Computed values

r2SCAN gives a (10-10) slab of Zn2Sc (#194) (outermost layer Sc2Zn, subsurface 2 Zn) a surface energy of 1.37 J/m². r2SCAN gives a (110) slab of Ga3Ni20B6 (#225) (no spin) a surface energy of 2.43 J/m². HSE06 predicts that a (10-10) slab of Cu4PtCo (#164) (13.5 Å film) (remark: doubtful: it includes the strain energy of another functional's geometry) has a surface energy of 1.51 J/m². r2SCAN predicts that the (110) surface of PrB3O6 (C2/c) (ending in O over O and B) has a surface energy of 1.02 J/m². r²SCAN+rVV10 predicts that a (110) slab of PdCs2Sb2 (#63) (outermost layer Cs, subsurface Sb and Cs) has a surface energy of 0.26 J/m². r2SCAN predicts that a (100) slab of lead aluminate (#40) (outermost layer a half layer of PbO, subsurface AlO) has a surface energy of 1.07 J/m². rev-vdW-DF2 gives a (110) slab of RuW4Ta5 (#123) (6.8 Å film) (remark: doubtful: it includes the strain energy of another functional's geometry) a surface energy of 3.28 J/m². r²SCAN+rVV10 gives a (02-21) slab of Nb6Mg3O11 (#164) (remark: may be polar) a surface energy of 2.12 J/m². r2SCAN gives a (210) slab of WYBaCsO6 (#216) a surface energy of 1.04 J/m². r2SCAN predicts that a (0001) slab of Al2Hf5C3 (#166) has a surface energy of 2.07 J/m². r2SCAN gives a (10-1) slab of Y5LaS6 (#12) (outermost layer Y5LaS6, subsurface Y5LaS6) a surface energy of 0.68 J/m². r2SCAN gives a (010) slab of CaScO4B (#62) (outermost layer a half layer of CaScO4B, subsurface CaScO4B) a surface energy of 0.93 J/m². r²SCAN+rVV10 predicts that a (101) slab of ZnAg4Ca5 (#123) (7.2 Å film) has a surface energy of 0.90 J/m². r2SCAN gives a (010) slab of GaZr3O (#63) a surface energy of 1.62 J/m². r2SCAN gives a (211) slab of Al12Sr (#139) a surface energy of 0.88 J/m². r²SCAN+rVV10 gives a (111) slab of ZnSrSe2 (#31) a surface energy of 0.54 J/m². r2SCAN gives the (213) surface of MnFe4SiB2 (I4/mcm) a surface energy of 2.39 J/m². r2SCAN predicts that a (121) slab of CdCaSi2P4 (#82) has a surface energy of 0.75 J/m². PET-OMat-S (machine-learned potential) gives a (11-20) slab of Cu5NiPt2 (#160) (6.6 Å film) a surface energy of 1.84 J/m². r2SCAN gives a (0001) slab of Ga15Ho8Sb (#187) a surface energy of 1.46 J/m². r2SCAN gives a (001) slab of Pt2Ti (#71) a surface energy of 2.09 J/m². r²SCAN+D3(BJ) gives a (010) slab of CuV3 (#65) (9.7 Å film) a surface energy of 3.05 J/m². r2SCAN gives the (10-10) surface of Mg7Cd3Se2S8 (P3m1) a surface energy of 0.52 J/m². r2SCAN gives a (100) slab of AgZrMg4 (#123) (outermost layer a half layer of Mg2Ag, subsurface Mg2Zr) a surface energy of 1.20 J/m². r2SCAN gives a (11-20) slab of Al3Cu3Pt4 (#156) (6.2 Å film) a surface energy of 1.48 J/m². r2SCAN gives a (100) slab of ordered Sr0.5Ca0.5Ni2 (#216) a surface energy of 1.04 J/m². r2SCAN gives a (110) slab of AlCu (#11) (outermost layer Al, subsurface Al and 2 Cu) a surface energy of 1.18 J/m². r2SCAN gives a (110) slab of Fe16Ti4Hf3Sb (#215) a surface energy of 2.41 J/m². PBEsol gives a (110) slab of Ag4Au4Pd (#139) (12.2 Å film) a surface energy of 1.20 J/m². r2SCAN gives a (121) slab of TiMnMgO4 (#74) a surface energy of 1.06 J/m². r2SCAN gives the (210) surface of CaSb2O4 (P42/mbc) a surface energy of 0.48 J/m². r2SCAN gives the (100) surface of TiRe (Pm-3m) a surface energy of 2.97 J/m².